Formula, Symmetry, Functional, Energy spacing of the two uppermost valence bands [eV]
MgCdBr4, R-3m, r2SCAN+rVV10, 0.00
tetragonal Rb2IBr3, "P42/nmc, tetragonal", r2SCAN+rVV10, 0.00
monoclinic NaPbBiS3, "P21/m, monoclinic", r2SCAN+rVV10, 0.42
cubic Rb2PbMgF6, "Fm-3m, cubic", r2SCAN meta-GGA, 1.58
monoclinic Rb3K4LiCl8, "C2/m, monoclinic", r2SCAN+rVV10, 0.00
Li4ZrF8, Pnma, r2SCAN meta-GGA, 0.00
antifluorite Li2S, Fm-3m, r2SCAN meta-GGA, 0.00
rhombohedral RaSr4Cl10, "R-3m, rhombohedral", r2SCAN+rVV10, 0.06
monoclinic CsAgCu2Se2, "C2/m, monoclinic", r2SCAN+rVV10, 0.11
Cu3P4S3I3, Pnma, r2SCAN+rVV10, 0.04
tetragonal BaMgBiF, "P4/nmm, tetragonal", r2SCAN+rVV10, 0.00